Computed values

orthorhombic NbOF<sub>3</sub> (P2<sub>1</sub>2<sub>1</sub>2<sub>1</sub>, orthorhombic) | r²SCAN | bulk over shear modulus 1.22 | longitudinal sound speed 4.19 km/s | transverse sound speed 2.62 km/s | mean sound speed 2.88 km/s | Debye temperature 362 K | minimum lattice thermal conductivity 0.93 W/(m K)
triclinic C<sub>12</sub>H<sub>14</sub>FeN<sub>4</sub>O<sub>6</sub> (P-1, triclinic) | r2SCAN+rVV10 | bulk over shear modulus 2.07 | longitudinal sound speed 4.06 km/s | transverse sound speed 2.20 km/s | mean sound speed 2.46 km/s | Debye temperature 349 K | minimum lattice thermal conductivity 1.1 W/(m K)
triclinic C<sub>12</sub>H<sub>8</sub>Ag<sub>3</sub>N<sub>3</sub>O<sub>7</sub> (P-1, triclinic) | r2SCAN+rVV10 | bulk over shear modulus 2.56 | longitudinal sound speed 3.72 km/s | transverse sound speed 1.89 km/s | mean sound speed 2.11 km/s | Debye temperature 284 K | minimum lattice thermal conductivity 0.85 W/(m K)
Pt<sub>2</sub>Bi<sub>2</sub>O<sub>7</sub> pyrochlore | r²SCAN | bulk over shear modulus 2.41 | longitudinal sound speed 5.36 km/s | transverse sound speed 2.77 km/s | mean sound speed 3.10 km/s | Debye temperature 394 K | minimum lattice thermal conductivity 1.1 W/(m K)
hexagonal Sn<sub>2</sub>CuSc<sub>6</sub> (P-62m, hexagonal) | r²SCAN (remark: metallic, and in good metals electrons carry most of the heat) | bulk over shear modulus 2.12 | longitudinal sound speed 5.05 km/s | transverse sound speed 2.72 km/s | mean sound speed 3.03 km/s | Debye temperature 320 K | minimum lattice thermal conductivity 0.73 W/(m K)
tetragonal Fe<sub>2</sub>MoV<sub>5</sub> (I4/mmm, tetragonal) | r²SCAN (remark: metallic, and in good metals electrons carry most of the heat) | bulk over shear modulus 1.77 | longitudinal sound speed 5.99 km/s | transverse sound speed 3.40 km/s | mean sound speed 3.78 km/s | Debye temperature 477 K | minimum lattice thermal conductivity 1.3 W/(m K)
monoclinic Ir<sub>3</sub>Rh<sub>3</sub>Mg<sub>2</sub>B<sub>4</sub> (Pm, monoclinic) | r²SCAN (remark: metallic, and in good metals electrons carry most of the heat) | bulk over shear modulus 2.01 | longitudinal sound speed 5.75 km/s | transverse sound speed 3.15 km/s | mean sound speed 3.51 km/s | Debye temperature 450 K | minimum lattice thermal conductivity 1.2 W/(m K)
monoclinic ZnPtLa<sub>2</sub> (P2<sub>1</sub>/m, monoclinic) | r²SCAN (remark: metallic, and in good metals electrons carry most of the heat) | bulk over shear modulus 4.57 | longitudinal sound speed 3.02 km/s | transverse sound speed 1.24 km/s | mean sound speed 1.41 km/s | Debye temperature 141 K | minimum lattice thermal conductivity 0.35 W/(m K)
monoclinic HgS<sub>2</sub>O<sub>7</sub> (P2<sub>1</sub>/c, monoclinic) | r²SCAN | bulk over shear modulus 2.37 | longitudinal sound speed 2.76 km/s | transverse sound speed 1.44 km/s | mean sound speed 1.61 km/s | Debye temperature 198 K | minimum lattice thermal conductivity 0.54 W/(m K)
FeOTe (Pmma) | r2SCAN+rVV10 (remark: metallic, and in good metals electrons carry most of the heat) | bulk over shear modulus 2.03 | longitudinal sound speed 5.02 km/s | transverse sound speed 2.74 km/s | mean sound speed 3.06 km/s | Debye temperature 356 K | minimum lattice thermal conductivity 0.89 W/(m K)
monoclinic NiCo<sub>2</sub> (C2/m, monoclinic) | r²SCAN (remark: metallic, and in good metals electrons carry most of the heat) | bulk over shear modulus 2.42 | longitudinal sound speed 6.15 km/s | transverse sound speed 3.18 km/s | mean sound speed 3.56 km/s | Debye temperature 482 K | minimum lattice thermal conductivity 1.4 W/(m K)
hexagonal In<sub>2</sub>SrAs<sub>2</sub> (P6<sub>3</sub>/mmc, hexagonal) | r2SCAN+rVV10 | bulk over shear modulus 1.58 | longitudinal sound speed 4.19 km/s | transverse sound speed 2.45 km/s | mean sound speed 2.72 km/s | Debye temperature 266 K | minimum lattice thermal conductivity 0.55 W/(m K)